First-principles data

1. Hf3C in Immm: PBEsol unit-cell volume (8 atoms) 142.4 Å³
2. InB3P3As in P3m1: LDA conventional cell volume (8 atoms) 119.1 Å³
3. Sc7Fe2Te2 in Imm2: PBEsol unit-cell volume (22 atoms) 449.7 Å³, volume per atom 20.44 Å³
4. Zn2ScTe4 in P-3m1: r2SCAN+rVV10 cell volume V (7 atoms) 205.7 Å³